Computed values

According to r2SCAN+rVV10, CuC6O4N8H4 [P-1] has a single-crystal elastic constant C45 of -0.2 GPa, a single-crystal elastic constant C46 of -1.9 GPa and a single-crystal elastic constant C56 of -1.2 GPa.
According to r2SCAN, Sc₂WMn₃ intermetallic [C2/m] has a single-crystal elastic constant C11 of 134 GPa, a single-crystal elastic constant C12 of 38.6 GPa, a single-crystal elastic constant C13 of 46.4 GPa, a single-crystal elastic constant C22 of 154 GPa, a single-crystal elastic constant C23 of 49.2 GPa and a single-crystal elastic constant C33 of 162 GPa.
According to r2SCAN, MgHfF₆ (magnesium hafnium fluoride) [R3̄] has a single-crystal elastic constant C15 of -0.6 GPa.
At the r2SCAN level, NiRh₂Pt₆ intermetallic [C2/m] shows a single-crystal elastic constant C46 of 7.5 GPa.
According to r2SCAN, La4AgGeN [Cmcm] has a single-crystal elastic constant C44 of 17.6 GPa, a single-crystal elastic constant C55 of 43.5 GPa and a single-crystal elastic constant C66 of 14.8 GPa.
According to r2SCAN, BiTa₂O₆F [Imma] has a single-crystal elastic constant C11 of 311 GPa, a single-crystal elastic constant C12 of 68.9 GPa, a single-crystal elastic constant C13 of 102 GPa, a single-crystal elastic constant C22 of 281 GPa, a single-crystal elastic constant C23 of 70.9 GPa and a single-crystal elastic constant C33 of 235 GPa.
According to r2SCAN, Ba₃Tb₂O₅Cl₂ [I4/mmm] has a single-crystal elastic constant C11 of 132 GPa, a single-crystal elastic constant C12 of 76.1 GPa, a single-crystal elastic constant C13 of 38.2 GPa, a single-crystal elastic constant C33 of 102 GPa, a single-crystal elastic constant C44 of 24.3 GPa and a single-crystal elastic constant C66 of 56.2 GPa.
According to r2SCAN, Sc8Ge3PTe4 [R-3m] has a single-crystal elastic constant C11 of 139 GPa, a single-crystal elastic constant C12 of 39.1 GPa, a single-crystal elastic constant C13 of 47.7 GPa, a single-crystal elastic constant C33 of 129 GPa, a single-crystal elastic constant C44 of 57.5 GPa and a single-crystal elastic constant C14 of -14.2 GPa.
According to r2SCAN, Mg₂Ir₂Zn intermetallic [Immm] has a single-crystal elastic constant C11 of 225 GPa, a single-crystal elastic constant C12 of 149 GPa, a single-crystal elastic constant C13 of 54.0 GPa, a single-crystal elastic constant C22 of 265 GPa, a single-crystal elastic constant C23 of 79.8 GPa and a single-crystal elastic constant C33 of 149 GPa.
At the r2SCAN+rVV10 level, SrSnSe₂ (strontium tin selenide) [Pmc2₁] shows a single-crystal elastic constant C44 of 12.2 GPa, a single-crystal elastic constant C55 of 26.6 GPa and a single-crystal elastic constant C66 of 42.8 GPa.
At the r2SCAN level, Sn₅AsP₄ [Immm] shows a single-crystal elastic constant C44 of 38.1 GPa, a single-crystal elastic constant C55 of 65.6 GPa and a single-crystal elastic constant C66 of 38.5 GPa.
At the r2SCAN level, Ca2La3Pt2 [C2/m] shows a single-crystal elastic constant C11 of 47.2 GPa, a single-crystal elastic constant C12 of 25.6 GPa, a single-crystal elastic constant C13 of 18.5 GPa, a single-crystal elastic constant C22 of 76.2 GPa, a single-crystal elastic constant C23 of 28.8 GPa and a single-crystal elastic constant C33 of 63.7 GPa.
According to r2SCAN, Rh₅GaAl₂ intermetallic [Pbam] has a single-crystal elastic constant C44 of 120 GPa, a single-crystal elastic constant C55 of 106 GPa and a single-crystal elastic constant C66 of 73.1 GPa.
At the r2SCAN level, Ca₂AgAl₂ intermetallic [C2/m] shows a single-crystal elastic constant C46 of 2.6 GPa.
According to r2SCAN+rVV10, As₂Se₃ [P1̄] has a single-crystal elastic constant C44 of 6.6 GPa, a single-crystal elastic constant C55 of 1.5 GPa, a single-crystal elastic constant C66 of 14.5 GPa, a single-crystal elastic constant C14 of 0.1 GPa, a single-crystal elastic constant C15 of -2.0 GPa and a single-crystal elastic constant C16 of -1.0 GPa.
According to r2SCAN+rVV10, C₈H₁₄O₁₂Sr₂ [P2₁/c] has a single-crystal elastic constant C44 of 16.8 GPa, a single-crystal elastic constant C55 of 24.6 GPa, a single-crystal elastic constant C66 of 15.6 GPa, a single-crystal elastic constant C15 of -6.0 GPa, a single-crystal elastic constant C25 of -12.5 GPa and a single-crystal elastic constant C35 of 12.5 GPa.
At the r2SCAN+rVV10 level, Rb₄In₂S₅ (rubidium indium sulfide) [P1̄] shows a single-crystal elastic constant C45 of 1.7 GPa, a single-crystal elastic constant C46 of 0.6 GPa and a single-crystal elastic constant C56 of 0.3 GPa.
At the r2SCAN+U level, Ba₃Fe₂TiO₉ (barium iron titanium oxide) [P6₃mc] shows a single-crystal elastic constant C11 of 246 GPa, a single-crystal elastic constant C12 of 88.8 GPa, a single-crystal elastic constant C13 of 66.7 GPa, a single-crystal elastic constant C33 of 264 GPa and a single-crystal elastic constant C44 of 59.5 GPa.
At the r2SCAN+rVV10 level, YBiTe₃ (yttrium bismuth telluride) [P2₁/m] shows a single-crystal elastic constant C44 of 15.8 GPa, a single-crystal elastic constant C55 of 15.9 GPa, a single-crystal elastic constant C66 of 14.0 GPa, a single-crystal elastic constant C15 of 0.0 GPa, a single-crystal elastic constant C25 of 1.2 GPa and a single-crystal elastic constant C35 of 5.5 GPa.
At the r2SCAN+rVV10 level, Hg4BeSe5 [I-4] shows a single-crystal elastic constant C16 of 6.9 GPa.
According to r2SCAN, Zr2ON2 [P1] has a single-crystal elastic constant C24 of 0.6 GPa, a single-crystal elastic constant C25 of 0.4 GPa, a single-crystal elastic constant C26 of -7.0 GPa, a single-crystal elastic constant C34 of -0.3 GPa, a single-crystal elastic constant C35 of -0.9 GPa and a single-crystal elastic constant C36 of 7.5 GPa.
According to r2SCAN+rVV10, InSb₂S₄F [C2/m] has a single-crystal elastic constant C44 of 19.7 GPa, a single-crystal elastic constant C55 of 19.0 GPa, a single-crystal elastic constant C66 of 34.4 GPa, a single-crystal elastic constant C15 of 13.9 GPa, a single-crystal elastic constant C25 of 11.0 GPa and a single-crystal elastic constant C35 of 4.3 GPa.
At the r2SCAN level, Ca₂PdCuP₂ (calcium palladium copper phosphide) [P6̄m2] shows a single-crystal elastic constant C11 of 184 GPa, a single-crystal elastic constant C12 of 86.6 GPa, a single-crystal elastic constant C13 of 36.0 GPa, a single-crystal elastic constant C33 of 112 GPa and a single-crystal elastic constant C44 of 37.0 GPa.
According to r2SCAN+rVV10, MgCd₂Te₃ (magnesium cadmium telluride) [Cc] has a single-crystal elastic constant C46 of -5.2 GPa.
At the r2SCAN level, Ce₂Co₃Ge₅ (cerium cobalt germanide) [Ibam] shows a single-crystal elastic constant C11 of 198 GPa, a single-crystal elastic constant C12 of 72.7 GPa, a single-crystal elastic constant C13 of 74.3 GPa, a single-crystal elastic constant C22 of 173 GPa, a single-crystal elastic constant C23 of 64.0 GPa and a single-crystal elastic constant C33 of 173 GPa.
According to r2SCAN, Au₆ZnGe₂ (gold zinc germanide) [C2/m] has a single-crystal elastic constant C11 of 112 GPa, a single-crystal elastic constant C12 of 84.3 GPa, a single-crystal elastic constant C13 of 80.9 GPa, a single-crystal elastic constant C22 of 136 GPa, a single-crystal elastic constant C23 of 79.3 GPa and a single-crystal elastic constant C33 of 119 GPa.
According to r2SCAN, Ag₅(PO₄)F₂ [Amm2] (remark: elastically unstable) has a single-crystal elastic constant C44 of 12.8 GPa, a single-crystal elastic constant C55 of 6.7 GPa and a single-crystal elastic constant C66 of -21.3 GPa.
According to r2SCAN+rVV10, Y₆SiP₂Te₃ [C2/m] has a single-crystal elastic constant C44 of 76.3 GPa, a single-crystal elastic constant C55 of 43.9 GPa, a single-crystal elastic constant C66 of 37.6 GPa, a single-crystal elastic constant C15 of 18.3 GPa, a single-crystal elastic constant C25 of -10.2 GPa and a single-crystal elastic constant C35 of -7.8 GPa.
At the r2SCAN level, CaPd6In [P-6m2] shows a single-crystal elastic constant C11 of 170 GPa, a single-crystal elastic constant C12 of 118 GPa, a single-crystal elastic constant C13 of 97.3 GPa, a single-crystal elastic constant C33 of 218 GPa and a single-crystal elastic constant C44 of 30.5 GPa.
According to r2SCAN, K2Ta4O11 [R-3c] has a single-crystal elastic constant C11 of 244 GPa, a single-crystal elastic constant C12 of 218 GPa, a single-crystal elastic constant C13 of 102 GPa, a single-crystal elastic constant C33 of 367 GPa, a single-crystal elastic constant C44 of 111 GPa and a single-crystal elastic constant C14 of -5.0 GPa.
At the r2SCAN level, BaI₂·2H₂O [C2/c] shows a single-crystal elastic constant C46 of 0.9 GPa.
According to r2SCAN, ScZrPd₆ intermetallic [P4/mmm] has a single-crystal elastic constant C11 of 255 GPa, a single-crystal elastic constant C12 of 136 GPa, a single-crystal elastic constant C13 of 131 GPa, a single-crystal elastic constant C33 of 253 GPa, a single-crystal elastic constant C44 of 99.5 GPa and a single-crystal elastic constant C66 of 101 GPa.